Simulation summary

| Crystal | Space group | Case | Functional | Remark | Result |
|---|---|---|---|---|---|
| barium zincate (0001) [P3<sub>1</sub>21] covered by Pd<sub>2</sub>B (101) [Pnnm] | - | - | r2SCAN+rVV10 | - | minimum atom–atom distance between film and substrate 1.31 Å; interface dipole barrier 1.52 eV |
| Fe1 Ni4 | I4/m | - | DFT-PBEsol | - | minimum optical phonon frequency ω<sub>min</sub> at the Γ point (imaginary modes negative) 203.9 cm^-1 |
| 4H-SiC/a-Sc<sub>0.8</sub>In<sub>0.2</sub>O<sub>1.5</sub> interface | - | - | r2SCAN with hybrid band edges | a learned potential made the glass | hole tunneling barrier 2.16 eV |
| Au1 Bi1 Yb1 | P6<sub>3</sub>mc | - | r2SCAN+rVV10 | - | bulk resistivity times mean free path along the axis where the product is largest 79.2 ×10⁻¹⁶ Ω m² |
| CaSnCd2O4 | P1 | - | DFT-PBEsol | - | ΔE vs. Pmm2 order -20.61 meV per atom |
| Zn3InAlO6 | R3m | - | DFT-r2SCAN | - | theoretical minimum direct energy gap 1.87 eV |
| La3 Na4 Np1 Te8 | R-3m | - | r2SCAN+rVV10 | - | n(La 5d) per atom summed over filled states 1.8; n(La 4f) per atom summed over filled states 0.2; occupied La 4f band center relative to the valence band maximum -1.35 eV; n(Np 6d) per atom summed over filled states 1.9; n(Np 5f) per atom summed over filled states 4.2; occupied Np 5f band center relative to the valence band maximum -0.57 eV |
| Cu1 Mg1 N1 | P6<sub>3</sub>/mmc | - | DFT-HSE06 | - | magnetic moment 0.00 Bohr magnetons per atom |
| LiCa<sub>2</sub>C<sub>3</sub>H | P4/mbm | - | r2SCAN shifted to the HSE06 gap | - | ordinary refractive index at 589 nm 2.99; refractive index along the c axis at 589 nm 2.49 |
| hexagonal GeSb4Te7 | P-3m1 | (0001) surface, ending in Te over Sb, Te and Sb, from the bulk band edges | r2SCAN+rVV10 | - | surface IP 4.60 eV |
| HgInZrI6 | P312 | - | r2SCAN+rVV10 | - | distance to the convex hull 105 meV per atom; cohesive energy 2.69 eV/atom; mass density 4.89 g/cm^3; formation enthalpy with spin-orbit coupling -0.662 eV/atom |
| Zr2SeS3 | C2/m | Se vacancy | DFT-HSE06 | further charges may be stable | (2+/+) thermodynamic transition level above the valence band edge 1.29 eV; (2+/+) thermodynamic transition level below the conduction band edge 0.05 eV; (+/0) thermodynamic transition level above the valence band edge 1.33 eV; (+/0) thermodynamic transition level below the conduction band edge 0.01 eV |
| Nb2CoAs | P21/m | - | DFT-r2SCAN | - | n(As 4p) per atom summed over filled states 3.6; As 4p-band center vs. E<sub>F</sub> (occupied states) -4.93 eV |
| La1 O5 Ti1 Y1 | P1 | neutral Ti-on-La antisite defect (Ti<sub>La</sub>), 32-atom cell, from the pure elements | GAM | doubtful: it includes the strain energy of another functional's geometry | formation energy 1.04 eV |
| Ir2InGa | P4/mmm | (110) surface, 8.4 Å film | HSE12s+SOC | - | vacuum work function 4.78 eV |
| C2 Ta1 Zr2 | C2/m | - | phonons alone in r2SCAN, at 300 K | - | electron MFP at 300 K from r²SCAN 12.0 nm |
| Ni1 Pt1 | R-3m | - | DFT-r2SCAN | - | ε″ (interband, 0.5 eV) 47; ε″ (interband, 0.75 eV) 52; ε″ (interband, 1 eV) 51; ε″ (interband, 1.25 eV) 35; ε″ (interband, 1.5 eV) 34; ε″ (interband, 2 eV) 23 |
| gallium nitride/a-Be<sub>0.9</sub>Ti<sub>0.1</sub>O<sub>0.94</sub>N<sub>0.1</sub> interface | - | - | dielectric-dependent PBE0 | a learned potential made the glass | theoretical insulator band gap 6.117 eV |
| InTaO3 | C2/m | - | r2SCAN+rVV10 | - | magnetic moment 0.00 Bohr magnetons per atom |
| Ca2Ta2O7 | C2/m | La on Ca's site | r2SCAN with HSE06 band edges | - | emission FWHM at 300 K for hole capture in charge state 0 0.71 eV |
| ordered YGa<sub>2.5</sub>Al<sub>0.5</sub> | I4/mmm | - | DFT-r2SCAN | - | elastic modulus c<sub>11</sub> 132 GPa; elastic modulus c<sub>12</sub> 43.3 GPa; elastic modulus c<sub>13</sub> 41.9 GPa; elastic modulus c<sub>33</sub> 143 GPa; elastic modulus c<sub>44</sub> 46.7 GPa; elastic modulus c<sub>66</sub> 47.7 GPa |
| C<sub>12</sub>H<sub>8</sub>Br<sub>2</sub>O<sub>4</sub>S<sub>2</sub> | C2/c | - | r2SCAN+rVV10 | - | average C Bader charge 0.28 e; average H Bader charge 0.07 e; average O Bader charge -1.14 e; average S Bader charge 0.32 e; average Br Bader charge -0.01 e |
| dissakisite CaLaMgAl<sub>2</sub>Si<sub>3</sub>O<sub>12</sub>(OH) | - | - | DFT-r2SCAN | - | Fröhlich α (electrons) 31.9; hole Fröhlich coupling constant 13.0; average LO phonon energy 59 meV |
| Au4 In1 Y5 | P4/mmm | - | DFT-r2SCAN | - | V<sub>zz</sub> at the In nucleus -6.19 ×10²¹ V/m²; quadrupole asymmetry parameter for indium 0.00; size of the In NMR quadrupolar coupling C<sub>Q</sub> 115 MHz; highest ν<sub>NQR</sub>(In) 19.2 MHz |